Computed values

r²SCAN+rVV10 gives PtS₆Cl₂ (space group No. 2) an enthalpy of formation of -0.23 eV per atom. r2SCAN predicts that FeNiPt₂ (space group No. 139) has an unscreened Drude plasma frequency ħω_p of 6.11 eV, a lowest of the three principal unscreened plasma energies of 6.05 eV, a lowest plasmon energy of 23.04 eV, a −ε1/ε2 at 633 nm of 0.09, a solar absorptance αs (opaque) of 34 % and a luminous transmittance T_lum for a 10 nm thin film of 13 %. HSE06 predicts that Cs₂PuBr₃Cl₃ (space group No. 1) has a net spin moment of 0.44 Bohr magnetons per atom. r2SCAN gives FeRuIrAl (space group No. 216) a Fe 3d orbital occupancy per atom of 6.4, an occupied Fe 3d band center relative to the Fermi level of -3.62 eV, a Ru 4d orbital occupancy per atom of 7.6, an occupied Ru 4d band center relative to the Fermi level of -2.35 eV, an Ir 5d orbital occupancy per atom of 8.1 and an occupied Ir 5d band center relative to the Fermi level of -3.16 eV. r2SCAN gives BaSrRh2N2 (space group P-4m2) an unscreened Drude plasma frequency ħω_p of 4.94 eV, a lowest of the three principal unscreened plasma energies of 1.39 eV, a −ε1/ε2 at 633 nm of 0.08, a solar absorptance αs (opaque) of 46 % and a width of the energy range where the principal components of Re ε differ in sign of 0.63 eV. r2SCAN gives beta-SnF2 (space group P212121) a refractive index for light polarized along the a axis of 1.785, a refractive index nb (E ∥ b) of 1.807 and a refractive index for polarisation parallel to the c-axis of 1.808. r2SCAN predicts that La2Y4Ge3O2 (space group I4/mmm) has a net spin moment of 0.12 Bohr magnetons per atom. ensemble Monte Carlo (on r²SCAN's valleys corrected by HSE06) gives zinc-blende CdTe (space group F-43m) (bands: hse06, direction: fastest, kelvin: 300, field: 100, length: 50) a maximum electron drift velocity of 1.48 10⁷ cm/s, an electric field to reach 90% of the maximum electron drift velocity of 9.7 kV/cm, an electric field at peak electron drift velocity of 12 kV/cm, a (v_peak − vd(2E_peak))/v_peak for electrons of 35 %, an electron drift velocity at 100 kV/cm of 0.45 10⁷ cm/s and an ensemble-averaged electron energy at a field strength of 100 kV/cm of 1.374 eV. r2SCAN predicts that Sr2ZnGeSi2 (space group P63/mmc) has a Si 3p orbital occupancy per atom of 3.2 and an occupied Si 3p band center relative to the Fermi level of -3.36 eV. rev-vdW-DF2 gives Ti₃TaNb₂W₃Al₃ (space group No. 35) (remark: doubtful: it includes the strain energy of another functional's geometry) an enthalpy of formation of -0.21 eV per atom. r2SCAN predicts that Mn₂B₂Si (space group No. 65) (-2.4% (001) biaxial strain) has a largest Si–ligand distance in the first coordination shell of 2.130 Å and an out-of-plane strain ε⊥ for the (001) orientation of 1.626 %. r2SCAN predicts that migration of the Ga interstitial in rhombohedral lanthanum aluminium oxide (space group No. 167) (q = +3) has a migration barrier along [1 2 1̄] of 0.52 eV and an upper bound to the energy barrier for migration in three dimensions of 0.61 eV. r2SCAN predicts that Ca₄Bi₂O₉ (space group No. 165) (absolute temperature 600 K) has a lattice thermal conductivity along the a axis of 3.1 W/m·K, a lattice thermal conductivity along [010] of 3.1 W/m·K and a lattice thermal conductivity along the c axis of 2.6 W/m·K. PBEsol predicts that Zn₂HgS₃ (space group No. 24) (remark: without LO-TO splitting) has an ω_max(Γ) of 335 cm-1. r2SCAN gives ScPtCuSn (space group No. 216) a shear modulus μ of 26.9 GPa, a Young's modulus of 75.6 GPa, a Poisson ratio (ν) of 0.41, a crystal density of 10.3 g/cm^3, a bulk modulus of elasticity of 137 GPa and a Ranganathan–Ostoja-Starzewski anisotropy index of 14. r2SCAN gives the (010) surface of SiC (space group Amm2) (15.7 Å film) a workfunction of 4.34 eV. Experimentally, SiC (phase not stated) has a work function of 3.5 eV (thermionic emission). r2SCAN predicts that Pb8Te (space group I4/mmm) has a plasma energy ħω_p of 6.13 eV, a root mean square (RMS) electron velocity on the Fermi surface of 9.59 ×10⁵ m/s, an electrical resistivity times electron MFP of 13.5 ×10⁻¹⁶ Ω m², a lowest plasma frequency ωp of 6.07 eV, a largest intraband plasma frequency of 6.25 eV and a figure of merit ρλ along the optimal transport axis of 12.6 ×10⁻¹⁶ Ω m². HSE06 gives F on S's site in Cu2HgGeSe2S2 (space group C2) a (+1/0) thermodynamic transition level above the valence band edge of 0.76 eV and a (+1/0) thermodynamic transition level below the conduction band edge of 0.00 eV. r2SCAN gives V₆WCo (space group No. 200) an ε″ (interband, 0.5 eV) of 98, an ε″ (interband, 0.75 eV) of 73, an ε″ (interband, 1 eV) of 66, an ε″ (interband, 1.25 eV) of 54, an ε″ (interband, 1.5 eV) of 51 and an ε″ (interband, 2 eV) of 32. r2SCAN gives CsGd(SeO₄)₂ (space group No. 147) a conduction-band density-of-states effective mass of 0.92 mₑ, an effective conduction band density of states (300 K) of 2.2e+19 per cm³, an energy of the next same-spin conduction band above the lowest conduction band of 0.07 eV, an exchange splitting between the conduction band minima of the two spin channels of 0.09 eV, a mh* of 9.4 mₑ and a hole DOS mass mdh of 16 mₑ. r²SCAN+rVV10 predicts that Ce₂Sm₂C₂I₂Br₃ (space group No. 12) has a g(EF) of 0.18 per eV per atom. r2SCAN gives NiRuS4 (space group P21/c) an energy above the ground-state hull of 14 meV/atom, an E_coh of 4.35 eV per atom and a crystal density of 5.27 g/cm^3. r²SCAN+U gives Mn₆O₇F₅ (space group No. 1) a conduction-band density-of-states effective mass of 3.3 mₑ, an effective conduction band density of states (300 K) of 1.5e+20 per cm³, an energy of the next same-spin conduction band above the lowest conduction band of 0.50 eV, an exchange splitting between the conduction band minima of the two spin channels of 1.13 eV, a mh* of 5.3 mₑ and a hole DOS mass mdh of 5.5 mₑ. PBEsol+U gives Ca₂CuRh₃O₈ (space group No. 8) a maximum thickness-shear electromechanical coupling coefficient k² of 19.9 %, a highest e31,f under substrate clamping of 1.80 C m⁻² and a max. energy harvesting FoM of 15.8 GPa. BEEF-vdW gives NbAgGe₂ (space group No. 129) a density of electronic states g(E) within roughly 0.2 eV on either side of the Fermi level of 0.364 states/eV per atom. r²SCAN+rVV10 gives the (021) surface of Cs2Te3 (space group Cmc21) a surface energy per unit area of 0.26 J m-2. r²SCAN+rVV10 gives BaAgAsS4 (space group I-4) a pressure derivative of the band gap of -119 meV/GPa, a theoretical change in band gap per unit volumetric strain of 2.67 eV and a bulk modulus of elasticity of 22.5 GPa. MACE-MPA-0 (machine-learned potential) predicts that Ni₅Si₂ (space group No. 15) has a bulk modulus B0 of 188 GPa. r2SCAN gives Sr4Ni3P (space group Pmm2) (on the lattice of Sr4Pt3P) a density of electronic states g(E) within roughly 0.2 eV on either side of the Fermi level of 0.535 states/eV per atom, a GH of 17.88 GPa, an aggregate Young's modulus Y (VRH) of 44.18 GPa, a Poisson's ratio (Hill) of 0.236, a longitudinal sound velocity vl (polycrystalline) of 3.462 km s⁻¹ and a transverse wave speed cT in a polycrystalline solid of 2.036 km s⁻¹. r2SCAN predicts that CaYMg₂ (space group No. 123) has a worst-axis resistivity scaling figure of merit ρ0 × λ of 19.1 ×10⁻¹⁶ Ω m² and a degree of spin polarization of the current of -13 %. r2SCAN gives Si(Al) in Al₂HfO₅ glass (site average) (remark: the same calculation in HSE06 failed its lab check; a learned potential made the glass) a (+1/0) thermodynamic transition level above the valence band edge of 4.03 eV, a (0/-1) thermodynamic transition level above the valence band edge of 3.45 eV and a (+1/-1) thermodynamic transition level above the valence band edge of 3.74 eV. Boltzmann equation in r²SCAN, with Na's mass set to 1 predicts that NaSb (space group No. 14) (temperature: 300, mass of: Na, mass: 1.0) has a wave-like tunneling fraction of the lattice thermal conductivity at 300 K from the Boltzmann transport equation in r2SCAN with the mass of one element altered of 8.78 %, a Γ_4ph/Γ_total of heat-carrying phonons at 300 K (r2SCAN, BTE, mass of one element changed) of 8.0 %, a mean free path above which phonons carry half of the heat at 300 K (Boltzmann transport equation, r²SCAN, altered mass for one element) of 35.6 nm, a lattice thermal conductivity along the a axis at 300 K from the Boltzmann transport equation in r2SCAN with the atomic mass of one element changed of 1.08 W/m·K, a κl,b (300 K, BTE, r2SCAN, mass substitution on one element) of 2.35 W/m·K and a c-axis lattice thermal conductivity at 300 K from the Boltzmann transport equation in r2SCAN with the atomic mass of one element altered of 1.12 W/m·K.